GGA-PBEsol run on LaYGa2O6 [I-42m] finished: unit cell volume (Z = 2) = 225.1 Å³
r²SCAN run on MgRuRhGe [F-43m] finished: unit cell volume = 220.3 Å³, number of atoms in the cell = 16, volume per atom = 13.77 Å³
B3LYP run on orthorhombic silver sulfate [Fddd] finished: volume of the unit cell (56 atoms) = 831.0 Å³, volume per atom = 14.84 Å³
r2SCAN+rVV10 run on Rb2LiScCl6 [Fm-3m] finished: unit cell volume = 1002 Å³, number of formula units Z = 4, volume per atom = 25.06 Å³
r²SCAN run on BeSiO3 [C2/m] finished: cell volume = 152.6 Å³, number of atoms in the cell = 20
HSE run on Hf2ZrTaSi2 [Fmm2] finished: conventional cell volume (Z = 4) = 432.3 Å³
HSE run on Sr2PdO3 [C2/c] finished: cell volume (Z = 4) = 360.7 Å³, volume per atom = 15.03 Å³
HSE run on Zr4Pt4SnGeSi2 [Pm] finished: unit cell volume (12 atoms) = 235.4 Å³